{"formula": "Pmmn Ag3Sn(100) on P-3m1 Pr2O2Se(01-11)", "xc": "r2SCAN+rVV10 with HSE06 band edges", "remark": "this method failed a lab check: a barrier's change between two metals on one substrate; 4f levels left out", "electron barrier [eV]": 1.18, "hole barrier [eV]": 1.82}
{"formula": "BaCu4S4", "sg": "I4/m", "xc": "r2SCANh", "density [g/cm³]": 5.09, "energy above competing phases [meV/atom]": 30}
{"formula": "LiGa3As2Te2", "sg": "P-4m2", "xc": "PET-OMat-S (machine-learned potential)", "shear modulus (Hill average) [GPa]": 20.23, "Young's modulus (Hill average) [GPa]": 51.78, "elastic constant C11 [GPa]": 83.99, "elastic constant C12 [GPa]": 12.67, "elastic constant C13 [GPa]": 25.68, "elastic constant C33 [GPa]": 58.01}
{"formula": "Ba4SrAl5Sn", "sg": "P-6m2", "xc": "r²SCAN", "remark": "metallic, and in good metals electrons carry most of the heat", "bulk over shear modulus": 1.44, "longitudinal sound speed [km/s]": 3.89, "transverse sound speed [km/s]": 2.34, "mean sound speed [km/s]": 2.59, "Debye temperature [K]": 243, "minimum lattice thermal conductivity [W/(m K)]": 0.48}